First-principles data

compound & space group & system & theory & remark & result \\
\hline
In$_{2}$SnO$_{5}$ & Cmcm & - & r²SCAN & - & vibrational Helmholtz free energy at 50 K 63 meV per atom; vibrational Helmholtz free energy at 100 K 62 meV per atom; vibrational Helmholtz free energy at 200 K 52 meV per atom; vibrational Helmholtz free energy at 298 K 34 meV per atom; vibrational Helmholtz free energy at 600 K -57 meV per atom; vibrational Helmholtz free energy at 1000 K -233 meV per atom \\
Li$_{3}$V$_{5}$O$_{10}$ & P$\bar{1}$ & - & r²SCAN+U & - & effective hole mass at 25 degrees from the direction perpendicular to the a–c plane 9.3 m_e; hole eff. mass (17° from a) 14 m_e; hole effective mass at 9° from [1$\bar{1}$$\bar{1}$] 23 m_e \\
TaNbAl6 & P4/mmm & 1 + 1 superlattice & PBEsol+DMFT & doubtful: the result may have an error that comes from the set-up or the analysis & quasiparticle mass enhancement 1/Z 1.041 \\
Pd$_{7}$Au$_{3}$ & C2/m & - & r²SCAN & the magnetic order is undecided & net magnetization 0.1 μB per atom \\
TiRuRhGe & F$\bar{4}$3m & - & HSE12 & - & V/N 14 Å³/atom \\
ordered Cd$_{0.2}$Zn$_{0.8}$Te & P3m1 & - & r²SCAN+rVV10 & - & net magnetization 0.0 μB per atom \\
TiNbRuAl5 & P4/mmm & - & HSE & doubtful: it includes the strain energy of another functional's geometry & ΔE$_{f}$ -0.4 eV/atom \\
Hf$_{2}$RuCu & Fm$\bar{3}$m & uniaxial [110] strain of -1.6% & MS-PBEl & - & density of states within about 0.2 eV of the Fermi energy 0.681 states/eV per atom; mean magnitude of the group velocity on the Fermi surface 3.759 10⁵ m/s \\
Ca$_{5}$Au$_{6}$ & Immm & - & r²SCAN & - & density of states at the Fermi level with spin-orbit coupling 0.61 per eV per atom \\
HfAg$_{3}$Zn$_{12}$ & P4/mmm & - & r²SCAN & - & DOS at the Fermi level 0.23 per eV per atom \\
orthorhombic TiNiSi & Pnma & - & r²SCAN & without LO-TO splitting & highest-frequency Γ mode without LO–TO splitting 434 cm⁻¹ \\
Y$_{3}$BiO$_{7}$ & P$\bar{1}$ & Bi–Y antisite pair, charge: 0 & r²SCAN & - & site-exchange energy for two neighboring atoms 0.84 eV \\
Ba$_{3}$Ta$_{2}$VO$_{9}$ & P$\bar{3}$m1 & - & r²SCAN+U & - & ω$_{max}$ 796 cm⁻¹; highest LO phonon frequency at Γ 796 cm⁻¹; phonon band center 310 cm⁻¹; Θ$_{D}$ from the first moment of the phonon DOS 595 K; largest phonon band gap 51 cm⁻¹; ZPVE 57.7 meV per atom \\
Y4Cu2S & C2/m & - & r²SCAN & - & bulk elastic modulus 69 GPa \\
BaTi$_{2}$O$_{5}$ (BT2) & Pnma & (100) face, outermost layer Ba, subsurface O and O, from the bulk band edges & HSE & - & surface ionization energy 5.7 eV \\
Cu$_{2}$HgPbS$_{4}$ & I$\bar{4}$2m & +2% biaxial strain parallel to (001), zero out-of-plane strain & r²SCAN & - & average nearest-neighbor distance ⟨d$_{NN}$⟩ 2.404 Å; shortest center-to-vertex distance in the S coordination polyhedron 2.332 Å; longest S–X distance (X = first-shell neighbor) 2.639 Å \\
Pm$\bar{3}$m TbHg(100) on top of Fm$\bar{3}$m LiCl(100) & - & - & r²SCAN+rVV10 & this method failed a lab check: work of separation & ideal work of separation (W$_{sep}$) 0.941 J/m^2 \\
Cs$_{5}$Cr$_{2}$S$_{6}$ & P1 & - & r²SCAN+rVV10 & - & average Bader volume of Cs 38.1 Å3; average Bader volume of Cr 11.5 Å3; average Bader volume of S 36.3 Å3 \\
ordered In$_{0.5}$Al$_{0.5}$F$_{3}$ & C2/m & - & r²SCAN+rVV10 & - & theoretical min. direct gap 5.92 eV \\
MgAg$_{2}$Bi & P4/mmm & - & r²SCAN & - & Bader partial charge averaged over Mg sites 1.57 e; Bader partial charge averaged over Ag sites -0.67 e; Bader partial charge averaged over Bi sites -0.22 e \\
La$_{2}$AuIn$_{2}$ & C2/m & - & r²SCAN & - & plasma frequency 2.35 eV; Fermi velocity v$_{F}$ (rms) 2.85 ×10⁵ m/s; resistivity–mean free path product (ρλ) 27.8 ×10⁻¹⁶ Ω m²; ω$_{p}$,min 1.70 eV; largest intraband plasma frequency 2.99 eV; ρλ along the most favorable axis 19.0 ×10⁻¹⁶ Ω m² \\
P6$_{3}$mc BeO(10$\bar{1}$0)/Pnma SrCaSn(001) heterostructure & - & - & r²SCAN+rVV10 with HSE06 band edges & - & valence-band offset (BeO minus SrCaSn) -5.44 eV; conduction-band offset (BeO minus SrCaSn) 3.53 eV \\
Zr$_{4}$AgIn$_{3}$ & I4/mmm & - & r²SCAN & - & V/N 21 Å³/atom \\
Sc$_{8}$ZrSi$_{2}$N$_{6}$ & R$\bar{3}$ & - & r²SCAN & - & net magnetization 0.0 μB per atom \\